With AM05, we obtain for Mg2ZrSnO6 (P4/mmm) a cell volume (10 atoms) of 132.7 Å³.
With PBE, we obtain for In2GaAlO4 (P-31m) a unit cell volume of 304.1 Å³ and a number of formula units Z of 3.
With r2SCAN+U+rVV10, we obtain for YNiMnO4 (P2_1) a unit cell volume of 149.0 Å³ and a number of formula units Z of 2.
With PBEsol, we obtain for silicon disulfide (SiS2) (Fdd2) a unit cell volume of 1813 Å³ and a number of formula units Z of 24.
With r2SCAN+rVV10, we obtain for iron(III) iodate (Fe(IO3)3) (P6_3) a cell volume (26 atoms) of 375.7 Å³ and a volume per atom of 14.45 Å³.
With r2SCAN, we obtain for Sr4PoS3 (Pm-3m) a unit-cell volume of 248.3 Å³, a number of formula units Z of 1 and a volume per atom of 31.04 Å³.
With r2SCAN, we obtain for ideal beta-cristobalite silica a unit cell volume of 405.4 Å³ and a number of atoms in the cell of 24.
With PBE, we obtain for antiperovskite Sc3BIn (Pm-3m) a cell volume (Z = 1) of 103.2 Å³ and a volume per atom of 20.64 Å³.
Calculations on Zr2P (Cmmm) with r2SCAN yield a cell volume V (Z = 36) of 2054 Å³.
Calculations on Bi4Se3 (C2/m) with GFN1-xTB (tight binding) yield a unit cell volume (14 atoms) of 384.2 Å³.
Calculations on SiGeS4 (I41/a) with vdW-DF yield a volume of the conventional unit cell of 565.2 Å³ and a number of atoms in the cell of 24.
With HSE06, we obtain for PbHf3O8 (Immm) a unit-cell volume (Z = 2) of 309.4 Å³ and a volume per atom of 12.89 Å³.
Calculations on TiNbGe4 (F222) with PET-OMAD-S (machine-learned potential) yield a unit-cell volume (24 atoms) of 376.5 Å³.
With LDA, we obtain for KP3O8 (C2/m) a volume of the unit cell of 271.8 Å³ and a number of atoms in the cell of 24.
Calculations on Cs2H2SSe (P-1) with MS-B86bl yield a unit-cell volume (Z = 2) of 447.1 Å³.
With r2SCAN, we obtain for SrPb4Bi5Cu5O10Se5 (P4/n) a volume of the conventional unit cell (Z = 2) of 1114 Å³.
Calculations on AgCuTa2O6 (R32) with PBEsol yield a unit cell volume (hexagonal axes) of 342.9 Å³ and a number of formula units Z of 3.
With HSE06, we obtain for ordered Zn0.5Cd0.5S0.25Te0.75 (Cmm2) a volume of the conventional unit cell (16 atoms) of 471.6 Å³.
Calculations on Pb6HgSTe6 (R3m) with HSE06 yield a volume of the unit cell (hexagonal axes) of 1359 Å³ and a number of atoms in the cell of 42.
With r2SCAN+rVV10, we obtain for copper(I) sulfate (Cu2SO4) (Fddd) a unit cell volume (Z = 8) of 679.3 Å³.
With r2SCAN, we obtain for TlTiTe2 (P-3m1) a conventional cell volume (Z = 1) of 117.6 Å³ and a volume per atom of 29.41 Å³.
With r2SCAN+U, we obtain for NiAuF6 (C2/c) a cell volume V (32 atoms) of 392.0 Å³ and a volume per atom of 12.25 Å³.
With r2SCAN, we obtain for TiGa3 (Pm-3m) a volume of the unit cell of 61.68 Å³ and a number of atoms in the cell of 4.
Calculations on As2Se3 (R-3m) with HSE06+D3 yield a unit cell volume (hexagonal axes) of 324.4 Å³ and a number of formula units Z of 3.
With HSE06, we obtain for BaLi4P2 (R-3m) a unit-cell volume (hexagonal axes) of 397.5 Å³, a number of formula units Z of 3 and a volume per atom of 18.93 Å³.
With SevenNet-l3i5 (machine-learned potential), we obtain for BaCaSeS (P1) a unit-cell volume of 359.4 Å³, a number of formula units Z of 3 and a volume per atom of 29.95 Å³.
With r2SCAN, we obtain for barium hexaselenohypodiphosphate (Ba2P2Se6) (P2_1/c) a cell volume of 592.4 Å³ and a number of atoms in the cell of 20.
With MACE-MPA-0 (machine-learned potential), we obtain for MgMn2GeO6 (R3) (remark: not the ground state) a cell volume V (hexagonal axes, Z = 3) of 314.8 Å³.
Calculations on lutetium monosilicide (LuSi) (Cmcm) with SCAN yield a volume of the unit cell of 156.4 Å³ and a number of atoms in the cell of 8.
Calculations on RbOsCl6 (R-3) with r2SCAN+rVV10 yield a unit cell volume (hexagonal axes, Z = 3) of 620.4 Å³.
With r2SCAN+SOC, we obtain for ZrPd6Sb (P4/mmm) a volume of the conventional unit cell of 129.0 Å³ and a number of formula units Z of 1.
Calculations on RbNdTa2O6 (P-1) with r2SCAN yield a unit cell volume (Z = 8) of 1314 Å³.